DFT results

tantalum(111) (Im-3m) grown on Sb2TeSe2(0001) (R3m) was studied in r²SCAN+rVV10 (remark: this method failed a lab check: work of separation), where its separation work equals 2.67 J/m^2.
Hg2CuTi-type Ti2CoGa was studied in r2SCAN meta-GGA (remark: doubtful), where its lowest optical phonon frequency at Γ (imaginary shown as negative) equals 171.6 1/cm.
RbAgMgSe2 [Cmme] was studied in r²SCAN + SOC, where its bandgap (r2SCAN, SOC included) equals 2.40 eV.
orthorhombic Sr3Ca4Sn3N2 [No. 65] was studied in r2SCAN meta-GGA, where its electronic density of states N(E_F) with SO coupling equals 0.16 per eV per atom.
orthorhombic TiPS [No. 71] was studied in r2SCAN meta-GGA, where its shear modulus equals 92.0 GPa, its Young's modulus equals 222 GPa, its Poisson's ratio (μ) equals 0.21, its calculated density equals 3.97 g/cm^3, its bulk modulus −V(∂P/∂V) equals 124 GPa and its universal elastic anisotropy index equals 0.31.
Within r²SCAN+rVV10, cubic Fr2TlAuCl6 [No. 225] is found to have an imaginary dielectric function ε_2 (interband only) at 0.5 eV of 8.1, an imaginary dielectric function ε_2 (interband only) at 0.75 eV of 8.7, an imaginary dielectric function ε_2 (interband only) at 1 eV of 9.3, an imaginary dielectric function ε_2 (interband only) at 1.25 eV of 8.0, an imaginary dielectric function ε_2 (interband only) at 1.5 eV of 6.0 and an imaginary dielectric function ε_2 (interband only) at 2 eV of 3.7.
Within r²SCAN+U, monoclinic Sr3Co2NbO9 [No. 5] is found to have a shear modulus of 73.0 GPa, a Young's modulus of 187 GPa, a Poisson's ratio (μ) of 0.28, a calculated density of 5.65 g/cm^3, a bulk modulus −V(∂P/∂V) of 141 GPa and a universal elastic anisotropy index of 0.49.
Neutral V_Rh (next to 6 Mg and 2 Sn) in monoclinic Mg5Rh6Sn [No. 12] (supercell of 36 atoms) was studied in HSEsol, where its density of states within about 0.4 eV of the Fermi energy equals 0.308 states/eV per atom.
Within r²SCAN+rVV10, monoclinic RbAgRuBr6 [No. 5] is found to have a Curie–Weiss temperature of -19 K.
orthorhombic WMoO6 [No. 38] was studied in HSE06 hybrid DFT, where its calculated bandgap energy equals 2.74 eV.
Within HSE06 hybrid DFT, N on O's site next to Ti on Mg's site in MgO [Fm-3m] is found to have a complex binding energy ((N_O–Ti_Mg)•• formed from N_O× + Ti_Mg••, positive if bound) of 0.31 eV, a complex binding energy ((N_O–Ti_Mg)• formed from N_O′ + Ti_Mg••, positive if bound) of 2.37 eV, a complex binding energy ((N_O–Ti_Mg)× formed from N_O′ + Ti_Mg•, positive if bound) of 1.38 eV and a complex binding energy ((N_O–Ti_Mg)′ formed from N_O′ + Ti_Mg×, positive if bound) of 0.22 eV.
Holes in rhombohedral CuTaO3 [No. 148] was studied in HSE06 + SOC (remark: The holes are so heavy that they may hop rather than move in bands, which the calculation assumes), where its peak relaxation-time-normalized power factor at 300 K equals 16 ×10¹⁰ W/(m K² s), its peak relaxation-time-normalized power factor at 600 K equals 16 ×10¹⁰ W/(m K² s) and its peak relaxation-time-normalized power factor at 900 K equals 15 ×10¹⁰ W/(m K² s).
orthorhombic ZrSnGe2O8 [No. 44] was studied in r2SCAN meta-GGA, where its calculated density equals 6.115 g/cm^3, its average distance from each atom to its closest neighbor equals 1.908 Å, its length of lattice vector a equals 6.502 Å, its lattice parameter b equals 6.579 Å, its lattice parameter c equals 6.135 Å and its Zr-site bond length averaged over the 6 nearest neighbours equals 2.074 Å.
hexagonal UHg2 [No. 191] was studied in MACE-MPA-0 (machine-learned potential), where its formation enthalpy equals 0.13 eV/atom. When it is measured, the formation enthalpy is -0.0564 eV/atom.
orthorhombic CePtSn [No. 62] was studied in r2SCAN meta-GGA, where its minimum Pt–Sn interatomic distance equals 2.73 Å and its minimum Ce–Pt interatomic distance equals 3.08 Å.
trigonal ReMo2S3Se3 [No. 156] was studied in r²SCAN+D3(BJ), where its calculated density equals 6.917 g/cm^3, its average distance from each atom to its closest neighbor equals 2.439 Å, its length of lattice vector a equals 3.237 Å, its lattice parameter c equals 18.82 Å and its Re-site bond length averaged over the 6 nearest neighbours equals 2.454 Å.